DFT results

We ran GGA-PBE on cesium hexafluoroniobate (Fm$\bar{3}$m, no. 225) and found that its cell volume (32 atoms) is 983.4 Å³ and its volume per atom is 30.73 Å³.

When tungsten sulfoselenide (P$\bar{3}$m1, no. 164) is calculated with r2SCAN+rVV10, the cell volume (12 atoms) is 233.4 Å³.

We ran r2SCAN+rVV10 on BaPd$_{3}$S$_{4}$ (Pm$\bar{3}$n, no. 223) and found that its cell volume (Z = 2) is 318.7 Å³.

We ran r2SCAN+rVV10 on La6Bi5Se (C2/m) and found that its cell volume (Z = 2) is 839.3 Å³.

We ran r²SCAN on Sc$_{6}$InAlN$_{8}$ (R3m, no. 160) and found that its cell volume (hexagonal axes) is 535.1 Å³ and its number of formula units Z is 3.

We ran rVV10 on ScAs$_{3}$Se$_{2}$Te$_{4}$ (R3m, no. 160) and found that its cell volume (hexagonal axes, 30 atoms) is 833.9 Å³ and its volume per atom is 27.80 Å³.

We ran SevenNet-l3i5 (machine-learned potential) on Sc$_{6}$AlN$_{7}$ (C2/m, no. 12) and found that its cell volume is 311.8 Å³ and its number of formula units Z is 2.

When HfSn$_{3}$S$_{8}$ (R$\bar{3}$m, no. 166) is calculated with MACE-MPA-0 (machine-learned potential), the cell volume (hexagonal axes, 36 atoms) is 862.3 Å³.

When Ti4Mo3 (R-3m) is calculated with GGA-PBEsol, the cell volume (hexagonal axes) is 327.2 Å³ and the number of atoms in the cell is 21.

We ran r²SCAN on Ti$_{5}$Nb (Amm2, no. 38) and found that its cell volume (12 atoms) is 208.9 Å³ and its volume per atom is 17.41 Å³.

When Si$_{3}$CGe$_{2}$ (P3m1, no. 156) is calculated with PET-OMat-S (machine-learned potential), the cell volume is 106.4 Å³ and the number of atoms in the cell is 6.

When La3Rh9P2 (P-3m1) is calculated with r²SCAN, the cell volume (Z = 1) is 243.2 Å³.

We ran r²SCAN on anti-Ruddlesden-Popper Ba4Sb2O (I4/mmm) and found that its cell volume is 511.2 Å³ and its number of formula units Z is 2.

When zinc-blende SiSn is calculated with GFN1-xTB (tight binding), the cell volume is 219.6 Å³ and the number of formula units Z is 4.

We ran GGA-PBEsol on Fe$_{9}$Al$_{3}$O$_{2}$ (P$\bar{3}$m1, no. 164) and found that its cell volume is 151.9 Å³ and its number of formula units Z is 1.

We ran SevenNet-0 (machine-learned potential) on ZrPd$_{6}$Au$_{2}$ (C2/m, no. 12) and found that its cell volume (18 atoms) is 295.2 Å³.